Computed values

monoclinic C$_4$H$_{12}$GaNO [P2$_1$/c]
functional: r2SCAN+rVV10
H–C nearest-neighbor distance: 1.09 Å
N–O nearest-neighbor distance: 1.43 Å
Ga–O nearest-neighbor distance: 1.90 Å

triclinic C$_{11}$H$_{14}$BrNO$_3$S [P-1]
functional: r2SCAN+rVV10 shifted to the HSE06 gap
n (λ = 589 nm, E at 50° to c): 1.61
n(589 nm) at 33° from the a axis: 1.76
refractive index at 589 nm for light polarized at 30° to b: 1.85

hexagonal ScPt$_3$ [P6$_3$/mmc]
functional: r2SCAN
CIE 1976 lightness: 79
CIELAB a* (+ red, − green): -2
b* value: -5
C* (CIELAB color): 6

Y4SiBr6 [Pbam]
functional: r2SCAN+rVV10
density of electronic states at ε$_F$: 0.31 per eV per atom